DFT results

GeO (Cmc21); rev-vdW-DF2; volume of the conventional unit cell: 241.2 Å³; number of atoms in the cell: 16
ZrNb4 (C2/m); r2SCAN; conventional cell volume (Z = 2): 189.0 Å³
AuGa (Pnma); r2SCAN; unit cell volume (8 atoms): 141.9 Å³
ZnAl2Te4 (I-4); r2SCAN; unit cell volume: 435.1 Å³; number of formula units Z: 2; volume per atom: 31.08 Å³
half-Heusler MgCuBi (F-43m); PBEsol; conventional cell volume: 254.4 Å³; number of atoms in the cell: 12
W3Si4 (I4/mmm); r2SCAN; conventional cell volume: 192.4 Å³; number of atoms in the cell: 14
SnSiO4 (P63mc); MACE-MPA-0 (machine-learned potential); volume of the conventional unit cell: 274.9 Å³; number of formula units Z: 2; volume per atom: 22.91 Å³
LiNiSiO4 (Imma); PBE+U; conventional cell volume (Z = 4): 256.8 Å³; volume per atom: 9.170 Å³
BaYAuTe2Se (Cmcm); r²SCAN+rVV10; unit cell volume (24 atoms): 710.6 Å³
Sb8Se3 (R-3m); r²SCAN+rVV10; unit-cell volume (hexagonal axes, 33 atoms): 964.6 Å³
NbMoSe4 (P-6m2); GFN1-xTB (tight binding); volume of the unit cell: 112.7 Å³; number of formula units Z: 1
ScGa2AlO6 (Cm); LDA; unit cell volume: 208.9 Å³; number of formula units Z: 2